Computed values

BaPd<sub>4</sub>SbAs<sub>2</sub> [No. 123] was studied in r2SCAN, where its ε<sub>2</sub> at 0.5 eV excluding the intraband (Drude) term equals 48, its ε<sub>2</sub> at 0.75 eV excluding the intraband (Drude) term equals 30, its ε<sub>2</sub> at 1 eV excluding the intraband (Drude) term equals 29, its ε<sub>2</sub> at 1.25 eV excluding the intraband (Drude) term equals 17, its ε<sub>2</sub> at 1.5 eV excluding the intraband (Drude) term equals 15 and its ε<sub>2</sub> at 2 eV excluding the intraband (Drude) term equals 9.4. Ca<sub>2</sub>Ni<sub>4</sub>Ge<sub>3</sub>P [No. 115] was studied in r2SCAN, where its ε<sub>2</sub> at 0.5 eV excluding the intraband (Drude) term equals 69, its ε<sub>2</sub> at 0.75 eV excluding the intraband (Drude) term equals 44, its ε<sub>2</sub> at 1 eV excluding the intraband (Drude) term equals 37, its ε<sub>2</sub> at 1.25 eV excluding the intraband (Drude) term equals 26, its ε<sub>2</sub> at 1.5 eV excluding the intraband (Drude) term equals 15 and its ε<sub>2</sub> at 2 eV excluding the intraband (Drude) term equals 9.7. Within r2SCAN, CaAg2 [Cmcm] is found to have an ε<sub>2</sub> at 3 eV excluding the intraband (Drude) term of 2.3 and an ε<sub>2</sub> at 5 eV excluding the intraband (Drude) term of 4.0. Within r2SCAN, LaTaRu [No. 129] is found to have an ε<sub>2</sub> at 3 eV excluding the intraband (Drude) term of 20 and an ε<sub>2</sub> at 5 eV excluding the intraband (Drude) term of 10. Within r2SCAN, La<sub>3</sub>MgAl<sub>2</sub> [No. 164] is found to have an ε<sub>2</sub> at 3 eV excluding the intraband (Drude) term of 11 and an ε<sub>2</sub> at 5 eV excluding the intraband (Drude) term of 3.4. BaSr<sub>2</sub>CaPd [No. 123] was studied in r2SCAN, where its ε<sub>2</sub> at 3 eV excluding the intraband (Drude) term equals 4.1 and its ε<sub>2</sub> at 5 eV excluding the intraband (Drude) term equals 1.8. Within r2SCAN, Hf<sub>6</sub>O [No. 162] is found to have an ε<sub>2</sub> at 0.5 eV excluding the intraband (Drude) term of 31, an ε<sub>2</sub> at 0.75 eV excluding the intraband (Drude) term of 43, an ε<sub>2</sub> at 1 eV excluding the intraband (Drude) term of 33, an ε<sub>2</sub> at 1.25 eV excluding the intraband (Drude) term of 27, an ε<sub>2</sub> at 1.5 eV excluding the intraband (Drude) term of 23 and an ε<sub>2</sub> at 2 eV excluding the intraband (Drude) term of 21. SrCaNi<sub>2</sub>P<sub>2</sub> [No. 164] was studied in r2SCAN, where its ε<sub>2</sub> at 3 eV excluding the intraband (Drude) term equals 4.8 and its ε<sub>2</sub> at 5 eV excluding the intraband (Drude) term equals 5.8. Within r2SCAN+rVV10, SnTe<sub>5</sub> [No. 12] is found to have an ε<sub>2</sub> at 3 eV excluding the intraband (Drude) term of 21 and an ε<sub>2</sub> at 5 eV excluding the intraband (Drude) term of 6.5. Within r2SCAN, Zr<sub>4</sub>AsN<sub>2</sub>S [No. 187] is found to have an ε<sub>2</sub> at 0.5 eV excluding the intraband (Drude) term of 27, an ε<sub>2</sub> at 0.75 eV excluding the intraband (Drude) term of 20, an ε<sub>2</sub> at 1 eV excluding the intraband (Drude) term of 25, an ε<sub>2</sub> at 1.25 eV excluding the intraband (Drude) term of 24, an ε<sub>2</sub> at 1.5 eV excluding the intraband (Drude) term of 27 and an ε<sub>2</sub> at 2 eV excluding the intraband (Drude) term of 18. Within r2SCAN, BaPF [No. 63] is found to have an ε<sub>2</sub> at 3 eV excluding the intraband (Drude) term of 1.6 and an ε<sub>2</sub> at 5 eV excluding the intraband (Drude) term of 4.6. YIrAl<sub>4</sub> [No. 63] was studied in r2SCAN, where its ε<sub>2</sub> at 0.5 eV excluding the intraband (Drude) term equals 50, its ε<sub>2</sub> at 0.75 eV excluding the intraband (Drude) term equals 46, its ε<sub>2</sub> at 1 eV excluding the intraband (Drude) term equals 41, its ε<sub>2</sub> at 1.25 eV excluding the intraband (Drude) term equals 31, its ε<sub>2</sub> at 1.5 eV excluding the intraband (Drude) term equals 26 and its ε<sub>2</sub> at 2 eV excluding the intraband (Drude) term equals 20. Within r2SCAN, V<sub>2</sub>Fe<sub>3</sub>Ge [No. 194] is found to have an ε<sub>2</sub> at 0.5 eV excluding the intraband (Drude) term of 79, an ε<sub>2</sub> at 0.75 eV excluding the intraband (Drude) term of 57, an ε<sub>2</sub> at 1 eV excluding the intraband (Drude) term of 40, an ε<sub>2</sub> at 1.25 eV excluding the intraband (Drude) term of 31, an ε<sub>2</sub> at 1.5 eV excluding the intraband (Drude) term of 27 and an ε<sub>2</sub> at 2 eV excluding the intraband (Drude) term of 22. Within r2SCAN, Ti<sub>4</sub>TaMn<sub>5</sub> [No. 123] is found to have an ε<sub>2</sub> at 0.5 eV excluding the intraband (Drude) term of 60, an ε<sub>2</sub> at 0.75 eV excluding the intraband (Drude) term of 44, an ε<sub>2</sub> at 1 eV excluding the intraband (Drude) term of 34, an ε<sub>2</sub> at 1.25 eV excluding the intraband (Drude) term of 27, an ε<sub>2</sub> at 1.5 eV excluding the intraband (Drude) term of 22 and an ε<sub>2</sub> at 2 eV excluding the intraband (Drude) term of 20. Rh<sub>2</sub>AuSn<sub>4</sub> [No. 166] was studied in r2SCAN, where its ε<sub>2</sub> at 0.5 eV excluding the intraband (Drude) term equals 39, its ε<sub>2</sub> at 0.75 eV excluding the intraband (Drude) term equals 44, its ε<sub>2</sub> at 1 eV excluding the intraband (Drude) term equals 20, its ε<sub>2</sub> at 1.25 eV excluding the intraband (Drude) term equals 18, its ε<sub>2</sub> at 1.5 eV excluding the intraband (Drude) term equals 17 and its ε<sub>2</sub> at 2 eV excluding the intraband (Drude) term equals 15. Within r2SCAN, Ba2Zn4InSn3 [P-4m2] is found to have an ε<sub>2</sub> at 0.5 eV excluding the intraband (Drude) term of 42, an ε<sub>2</sub> at 0.75 eV excluding the intraband (Drude) term of 26, an ε<sub>2</sub> at 1 eV excluding the intraband (Drude) term of 17, an ε<sub>2</sub> at 1.25 eV excluding the intraband (Drude) term of 14, an ε<sub>2</sub> at 1.5 eV excluding the intraband (Drude) term of 17 and an ε<sub>2</sub> at 2 eV excluding the intraband (Drude) term of 22. La<sub>6</sub>RhIrIn<sub>2</sub> [No. 148] was studied in r2SCAN, where its ε<sub>2</sub> at 0.5 eV excluding the intraband (Drude) term equals 59, its ε<sub>2</sub> at 0.75 eV excluding the intraband (Drude) term equals 43, its ε<sub>2</sub> at 1 eV excluding the intraband (Drude) term equals 27, its ε<sub>2</sub> at 1.25 eV excluding the intraband (Drude) term equals 27, its ε<sub>2</sub> at 1.5 eV excluding the intraband (Drude) term equals 24 and its ε<sub>2</sub> at 2 eV excluding the intraband (Drude) term equals 20. Within r2SCAN, Ca<sub>2</sub>PdCu [No. 225] is found to have an ε<sub>2</sub> at 3 eV excluding the intraband (Drude) term of 4.6 and an ε<sub>2</sub> at 5 eV excluding the intraband (Drude) term of 4.0. Within r2SCAN, Sr6Au5As [Immm] is found to have an ε<sub>2</sub> at 0.5 eV excluding the intraband (Drude) term of 60, an ε<sub>2</sub> at 0.75 eV excluding the intraband (Drude) term of 27, an ε<sub>2</sub> at 1 eV excluding the intraband (Drude) term of 14, an ε<sub>2</sub> at 1.25 eV excluding the intraband (Drude) term of 12, an ε<sub>2</sub> at 1.5 eV excluding the intraband (Drude) term of 11 and an ε<sub>2</sub> at 2 eV excluding the intraband (Drude) term of 9.4. Ti<sub>2</sub>VZnN [No. 123] was studied in r2SCAN, where its ε<sub>2</sub> at 3 eV excluding the intraband (Drude) term equals 13 and its ε<sub>2</sub> at 5 eV excluding the intraband (Drude) term equals 6.7. Within r2SCAN, HfFe2Al10 [Cmcm] is found to have an ε<sub>2</sub> at 3 eV excluding the intraband (Drude) term of 23 and an ε<sub>2</sub> at 5 eV excluding the intraband (Drude) term of 12. Within r2SCAN, Hf<sub>2</sub>ZnGe<sub>4</sub> [No. 63] is found to have an ε<sub>2</sub> at 0.5 eV excluding the intraband (Drude) term of 72, an ε<sub>2</sub> at 0.75 eV excluding the intraband (Drude) term of 45, an ε<sub>2</sub> at 1 eV excluding the intraband (Drude) term of 34, an ε<sub>2</sub> at 1.25 eV excluding the intraband (Drude) term of 30, an ε<sub>2</sub> at 1.5 eV excluding the intraband (Drude) term of 29 and an ε<sub>2</sub> at 2 eV excluding the intraband (Drude) term of 28. Within r2SCAN, VW<sub>8</sub>Mo<sub>4</sub> [No. 166] is found to have an ε<sub>2</sub> at 3 eV excluding the intraband (Drude) term of 23 and an ε<sub>2</sub> at 5 eV excluding the intraband (Drude) term of 24. Sr<sub>4</sub>Au<sub>3</sub>Zn [No. 25] was studied in r2SCAN, where its ε<sub>2</sub> at 3 eV excluding the intraband (Drude) term equals 5.0 and its ε<sub>2</sub> at 5 eV excluding the intraband (Drude) term equals 4.1.